DFT results

CuAuS (Cmme) was studied in r²SCAN, where its ion-clamped dielectric constant equals 6.94, its frequency of the lowest-lying optic mode at the zone centre equals -33 1/cm and its highest phonon frequency at Γ with the non-analytical term correction equals 452 1/cm.
BiCuSe$_{2}$ (#166) was studied in r²SCAN, where its ion-clamped dielectric constant equals 27.17, its frequency of the lowest-lying optic mode at the zone centre equals -47 1/cm and its highest vibrational frequency equals 165 1/cm.
Within r²SCAN, HfSe$_{2}$Cl$_{2}$ (#12) is found to have an ion-clamped dielectric constant of 5.59.
Within r²SCAN, tantalum borate (#141) is found to have an ion-clamped dielectric constant of 4.77.